Computed values

1. Cd3Te2S [Cmc21]: r²SCAN+rVV10 unit cell volume 745.4 Å³, number of formula units Z 4